Computed values

| formula | symmetry | system | theory | remark | result | measured |
|---|---|---|---|---|---|---|
| Zr4In2CN | P-3m1 | - | r2SCAN | - | free-carrier plasma energy without interband screening 3.36 eV; lowest of the three principal unscreened plasma energies 2.28 eV; lowest plasmon energy ħω_pl 14.49 eV; solar absorptivity of the opaque material 46 %; fraction of daylight transmitted by a 10-nm-thick film 22 %; width of the energy range where the principal components of Re ε differ in sign 0.00 eV | - |
| ScFe6Ge6 | P6/mmm | (10-11) surface, slab thickness = 7.5 Å | PBEsol | not the ground state | specific surface energy 1.76 J/m² | - |
| KH2Br | Pmmn | - | r²SCAN+rVV10 | - | E_hull 38 meV/atom; cohesive energy of the solid 2.72 eV/atom; ρ 2.21 g cm⁻³ | - |
| BTe | P-3m1 | - | G0W0+BSE | - | refractive index n at 589 nm with electron-hole interaction 3.207 | - |
| Ti2Ni9Ge | P4/mmm | - | r2SCAN | - | average Bader charge of Ti 1.46 e; average Bader charge of Ni -0.34 e; average Bader charge of Ge 0.19 e | - |
| Cd4HgTe5 | R3m | - | PET-MAD-S 1.6 (machine-learned potential) | - | c44 7.11 GPa; Poisson's ratio (Hill) 0.390; aggregate compressional wave velocity V_P 2.842 km/s; transverse wave speed c_T in a polycrystalline solid 1.206 km/s; elastic Debye temperature θ_D 123.8 K | - |
| α-stannous oxide | P4/nmm | Sn self-interstitial | r²SCAN+rVV10 with HSE06 band edges | further charges may be stable | number of unpaired electrons in the +2 charge state 0.00; number of unpaired electrons in the +1 charge state 1 | - |
| cubic CoSi(110) grown on monoclinic As2Se3(010) | - | - | r²SCAN+rVV10 | - | smallest cross-interface atomic separation 2.28 Å; interface dipole potential step ΔV -0.21 eV | - |
| Cu2AlS3 | Cm | - | r²SCAN+SOC | - | D(E) averaged from about 0.4 eV below to about 0.4 eV above E_F 0.532 states/eV per atom | - |
| Heusler ScNi2Al | - | - | r²SCAN, quasi-harmonic to first order | - | r2SCAN-calculated average linear thermal expansivity at T = 300 K 12.27 ppm/K; r2SCAN average linear TEC in the range 300–1000 K 13.1 ppm/K; r2SCAN-calculated mean Grüneisen constant at 300 K 1.83; isochoric temperature derivative of pressure at 300 K from r2SCAN 5.19 MPa/K | - |
| Cs4CdCl6 | R-3c | - | r²SCAN+rVV10 shifted to the HSE06 gap | - | refractive index at 589 nm (E ⊥ c) 1.68; refractive index n_c at 589 nm 1.69 | refractive index = 1.748 (at 589 nm, greatest principal value) |
| BaAg2GeTeS3 | P1 | - | r²SCAN+rVV10 and r²SCAN | signs depend on the cell's orientation | d21 coefficient 7.4 pC/N; d22 coefficient -12.2 pC/N; d23 coefficient 6.3 pC/N; d24 coefficient 4.3 pC/N; d25 coefficient 2.2 pC/N; d26 coefficient 16.3 pC/N | - |
| bcc Cr(100) grown on cubic PbSe(100) | - | - | r²SCAN+rVV10 | - | smallest cross-interface atomic separation 2.58 Å | - |
| cubic GaN(110)/orthorhombic Zn2SnO4(100) [spinel (110)] heterostructure | - | - | r²SCAN+rVV10 with HSE06 band edges | - | hole barrier from GaN into Zn2SnO4 0.374 eV; electron barrier from Zn2SnO4 into GaN 0.562 eV | - |
| LaAg3Al | I4mm | (100) surface, 4.3 Å film | HSE06 | doubtful: it includes the strain energy of another functional's geometry | specific surface energy 0.93 J/m² | - |
| HfThBr8 | I-4m2 | - | r2SCAN | - | formation energy from the elements -1.83 eV/atom | - |
| β-molybdenum disilicide | P6222 | at a temperature of 300 K | r2SCAN | - | cubic anharmonic force as a percentage of the harmonic force at classical thermal displacements 11; percent of heat-carrying phonon scattering due to four-phonon processes 3; percent of lattice heat conduction due to interband phonon tunneling 1 | - |
| Mo3WSe12 | R-3 | - | r2SCAN | - | ρ 6.684 g cm⁻³; average distance from each atom to its closest neighbor 2.482 Å; lattice parameter a 12.59 Å; unit-cell edge length c 7.704 Å; mean W–neighbor distance (6 nearest neighbors) 2.481 Å; mean Mo–neighbor distance (6 nearest neighbors) 2.487 Å | - |
| amorphous Ge35Sb35Se30 | - | - | r²SCAN+rVV10 | a learned potential made the glass; this method failed its lab check; its conductivities tend to be low | k_AF (T = 600 K) 0.181 W m-1 K-1 | - |
| Ti3NbIr2 | Cmmm | - | r2SCAN | - | bulk resistivity at room temperature 17.8 μΩ cm | - |
| GeSi2N4 | R-3 | - | Boltzmann equation in the hybrid HSE06 | - | wave-like tunneling fraction of κ_L at 300 K from the Boltzmann transport equation with HSE06 1.00 %; anisotropy factor κ_lat(max)/κ_lat(min) at T = 300 K from the BTE with the HSE06 hybrid functional 1.79; lowest principal lattice thermal conductivity κ_lat at T = 300 K with the HSE06 hybrid functional 58.4 W m-1 K-1; average phonon linewidth-to-frequency ratio at 300 K from the Boltzmann transport equation with HSE06 0.20 %; HSE06-BTE ⟨κ_l⟩ at 300 K 73.71 W m-1 K-1 | - |
| RbLi(BH4)2 | Cmc21 | p-type conduction | HSE06 + spin-orbit coupling | The holes are so heavy that they may hop rather than move in bands, which the calculation assumes | peak thermoelectric power factor per relaxation time at 300 K 18 ×10¹⁰ W/(m K² s); peak thermoelectric power factor per relaxation time at 600 K 22 ×10¹⁰ W/(m K² s); peak thermoelectric power factor per relaxation time at 900 K 24 ×10¹⁰ W/(m K² s) | - |
| La4RhSi3 | Pmm2 | - | r2SCAN | metallic, and in good metals electrons carry most of the heat | Pugh ratio (K/G) 3.17; longitudinal wave speed c_L 3.88 km/s; shear wave velocity 1.83 km/s; average elastic wave velocity v_m 2.06 km/s; θ_D 208 K; lower limit of lattice thermal conductivity 0.48 W m-1 K-1 | - |
| beta-molybdenum digermanide | - | under +1.5% shear between [001] and [100] | HSE12 | - | lowest optical-branch frequency at the BZ center (negative for an imaginary mode) 189.2 1/cm | - |
| SrRhPdSn2 | I-4m2 | - | r2SCAN | - | wavelength of the dip in reflectivity 460 nm; reflectance R(λ_dip) 36 % | - |
| SrAsP | Pna21 | - | HSE06 | - | formation energy from the elements -0.73 eV/atom | - |
| Y4Si5Ge | C2/m | - | r2SCAN | - | lattice parameter a 7.248 Å; lattice constant b 8.451 Å; unit-cell edge length c 7.225 Å; ρ 4.655 g cm⁻³; average distance from each atom to its closest neighbor 2.685 Å; conventional-cell β 113.6 deg | - |
| Cd3Hg2S3Te2 | I-4m2 | uniaxially strained by +2.4% along [001] | Stillinger-Weber (force field) | - | total energy per atom referenced to zero strain 2.486 meV/atom; uniaxial tensile stress (negative in compression) 1.185 GPa | - |
| RuSi | C2/m | (100) surface, ending in RuSi over RuSi | r2SCAN | - | specific surface energy 1.62 J/m² | - |
| Li2In(HPO4)(PO4) | P21 | - | r²SCAN shifted to the HSE06 gap | - | refractive index at 589 nm in a direction 32° from the a axis 1.62; RI at 589 nm (along b) 1.63; index of refraction at 589 nm for light polarized 45° from the c-axis 1.64 | - |
| Ta2PtPd | Cmmm | +1% biaxial strain in the (001) plane | HSEsol | without LO-TO splitting | maximum zone-center phonon frequency (no LO-TO splitting) 204 1/cm | - |
| PtNi2 | Cmcm | - | EAM (force field) | - | lowest optical-branch frequency at the BZ center (negative for an imaginary mode) 101.0 1/cm | - |